Calculated properties

molybdenum(IV) fluoride (P1, No. 1) | r2SCAN+U+rVV10 | maximum sphere-projected spin moment 1.00 Bohr magnetons
KTlUBr₆ (P3̄1c, No. 163) | r2SCAN+U | magnetic moment per atom 0.22 Bohr magnetons per atom
Zr₁₂AuAl₃ (P4/mmm, No. 123) | r2SCAN meta-GGA | bare plasma frequency ωpl 3.10 eV | r.m.s. Fermi speed 3.04 ×10⁵ m/s | resistivity–mean free path product (ρλ) 16.5 ×10⁻¹⁶ Ω m² | lowest plasma frequency ωp 2.89 eV | Drude plasma energy (maximum over directions) 3.20 eV | ρ × λ (best axis) 15.4 ×10⁻¹⁶ Ω m²
tantalum disulphide (Fmm2, No. 42) | HSE06 hybrid DFT | max abs(m) in Ta atomic spheres 0.36 Bohr magnetons
Si₁₉C₄ (P4̄3n, No. 218) | HSE06 hybrid DFT | theoretical min. direct gap 1.55 eV
lead(II) zirconate (Amm2, No. 38) | mBJ | theoretical band-gap energy 3.75 eV
RbNiSbF₆ (P3, No. 143) | r2SCAN+U | atomic volume 17.1 Å^3/atom
FeNi2 (C2/m) | r2SCAN meta-GGA | bare plasma frequency ωpl 6.22 eV | r.m.s. Fermi speed 5.16 ×10⁵ m/s | resistivity–mean free path product (ρλ) 9.69 ×10⁻¹⁶ Ω m² | lowest plasma frequency ωp 6.16 eV | Drude plasma energy (maximum over directions) 6.30 eV | ρ × λ (best axis) 8.80 ×10⁻¹⁶ Ω m²